* As2Se3 (C2/m), sheet, 2 layers: rev-vdW-DF2 cleavage energy 0.4 J/m2
* Sn2Se3Te (Pmn21), freestanding sheet, 1-layer slab: rVV10 cleavage energy 0.4 J/m2
* NaH2I (P21/m), freestanding sheet, 3-layer: HSE06+D3 cleavage energy 0.1 J/m2
* RhPoBr (C2/m), sheet, 3 layers: optB88-vdW cleavage energy 0.4 J/m2
* Co2AsTe2 (P63/mmc), freestanding sheet, 4-layer: r²SCAN+D3(BJ) cleavage energy 0.5 J/m2
* NbMoS2Se2 (Cm), freestanding sheet, 2-layer: r²SCAN+D3(BJ)-ATM cleavage energy 0.4 J/m2
* MoVS4 (Cm), sheet, 1 layer: r²SCAN+D3(BJ) cleavage energy 0.5 J/m2
* SiSbTe3 (R-3), freestanding sheet, 1-layer slab: r²SCAN+D3(BJ) cleavage energy 0.3 J/m2
* GaCl (gallium monochloride) (C2/m), freestanding sheet, 1-layer slab: HSE06+D3 cleavage energy 0.1 J/m2
* CaO4Cl2 (Ccce), freestanding sheet, 2-layer: rVV10 cleavage energy 0.4 J/m2
* WMoO6 (Pm), freestanding sheet, 2-layer: rev-vdW-DF2 cleavage energy 0.3 J/m2